Simulation summary

We ran G0W0 from PBEsol on Fe3Pt2 in I4/mmm, tetragonal and found that its electron lifetime at 2 eV (G0W0 on PBEsol) is 1.9 fs, its electron inelastic mean free path at 2 eV (G0W0 on top of PBEsol) is 0.9 nm, its electron inelastic mean free path at 5 eV (G0W0 on top of PBEsol) is 1.3 nm, its inelastic lifetime τ of 2 eV holes from PBEsol-based G0W0 is 3.3 fs, its hole λ_inel (2 eV, G₀W₀ on PBEsol) is 0.9 nm and its PBEsol-based G₀W₀ electron inelastic mean free path ratio (majority over minority spin) at 2 eV is 28.6.
When rock-salt YTe in Fm-3m, cubic (start: PBEsol) is calculated with G0W0 from PBEsol, the electron lifetime at 2 eV (G0W0 on PBEsol) is 2.8 fs, the electron inelastic mean free path at 2 eV (G0W0 on top of PBEsol) is 1.3 nm and the electron inelastic mean free path at 5 eV (G0W0 on top of PBEsol) is 0.7 nm.